Simulation summary

- K₂BaGe₄B₁₄N₁₄ in No. 1: r2SCAN density 2.62 g/cm³, energy above competing phases 39 meV/atom, cohesive energy 6.09 eV/atom
- MnCr₂O₈ in No. 147: r2SCAN+U+rVV10 bulk modulus 31 GPa
- Sc₂ZrZn₆ in No. 191: r2SCAN (remark: metallic, and in good metals electrons carry most of the heat) bulk over shear modulus 1.46, longitudinal sound speed 5.41 km/s, transverse sound speed 3.24 km/s, mean sound speed 3.58 km/s, Debye temperature 414 K, minimum lattice thermal conductivity 1.0 W/(m K)
- BaIn₂O₄ in No. 62: r2SCAN electron mass (along b) 0.25 m_e, electron mass (along a) 0.28 m_e, electron mass (along c) 0.33 m_e
- K₂Na₂SeTe in No. 99: r2SCAN volume 31.8 Å³ per atom
- quadruple perovskite DyCu₃Mn₄O₁₂: r2SCAN+U states at the Fermi level 0.14 per eV per atom
- Sc₂SnSiO₇ in No. 8: r2SCAN (remark: without LO-TO splitting) highest zone-center phonon 1076 cm⁻¹
- Ag2CdSnSe4 in I-42m: PET-MAD-S 1.6 (machine-learned potential) volume 28.0 Å³ per atom